[HSE06 hybrid DFT] CaMgMn4O10 (#38) (remark: not the ground state): net magnetic moment = 12.0 μB per formula unit
[r2SCAN meta-GGA] Ca3Ag4 (#148): net magnetic moment = 0.00 μB per formula unit
[r2SCAN meta-GGA] V6MnRu (#38): net magnetic moment = 0.09 μB per formula unit
[r2SCAN+U] Tl3Mg2NiF9 (#164): net magnetic moment = 0.00 μB per formula unit
[r2SCAN meta-GGA] LuAgOTe (P4/nmm): net magnetic moment = 0.00 μB per formula unit
[r2SCAN+U] GdMnO4 (#141): net magnetic moment = 0.00 μB per formula unit
[r2SCAN+U] CsCr2ThO8 (#2): net magnetic moment = 0.00 μB per formula unit
[r2SCAN meta-GGA] CsPd4CdTe2 (#123): net magnetic moment = 0.00 μB per formula unit